Computed values

| crystal | space group | system | functional | remark | result |
|---|---|---|---|---|---|
| Ba2 La4 O2 Sb3 | I4/mmm, #139 | - | r2SCAN+rVV10 | - | states at the Fermi level 0.35 per eV per atom |
| Al1 B1 C1 | P-6m2, #187 | - | DFT (r2SCAN) | - | unscreened plasma energy of free electrons 3.43 eV; least unscreened plasma energy over polarisations 3.30 eV; sunlight absorbed by an opaque piece 49 %; daylight through a 10 nm film 17 % |
| In1 Se1 | Pnnm, #58 | - | DFT (PBEsol) | - | volume 25.5 Å³/atom |
| Rh7 Ti1 | Fm-3m, #225 | (001) biaxial strain, ε = +1% | DFT (PBEsol) | - | lowest optical phonon at the zone centre (negative if imaginary) 117.8 cm⁻¹ |
| Al1 Cu2 Rh1 Sc4 | R-3m, #166 | - | DFT (r2SCAN) | - | elastic constant (C11) 161 GPa; elastic constant (C12) 83.7 GPa; elastic constant (C13) 57.7 GPa; elastic constant (C33) 190 GPa; elastic constant (C44) 43.2 GPa; elastic constant (C14) -10.0 GPa |
| Hf1 S6 Zr2 | R-3, #148 | - | rVV10 | - | lowest optical phonon at the zone centre (negative if imaginary) 55.69 cm⁻¹ |
| Co2 O8 P2 Sr1(1-11) | P-1, #2 | outermost layer O, subsurface Co | r2SCAN+U | - | surface energy 0.66 J/m2 |
| Bi1 Ru1 Te1 | P2_1/c, #14 | - | DFT (r2SCAN) | - | mean electron mass 0.50 m_e |
| Hf1 O4 Si1 | I4_1/amd, #141 | V_O-V_Si complex | DFT (r2SCAN) | v_O–v_Si can rearrange into a lower defect | metastable transition level above valence band (0/-1) 1.46 eV; metastable transition level above valence band (-1/-2) 1.65 eV |
| Nb5MnRu6 | Immm | - | DFT (r2SCAN) | - | log moment slope with log volume 1.11; hydrostatic bulk modulus 238 GPa |
| Cs2O(0001) on top of KBrO3(11-20) | - | - | r2SCAN+rVV10 | - | work of separation 0.157 J/m²; shortest distance across 3.24 Å; interface dipole -0.939 eV |
| F5 Li1 Na1 Tl1 | C2/c, #15 | - | hybrid DFT (HSE06) | - | computed band gap 5.15 eV |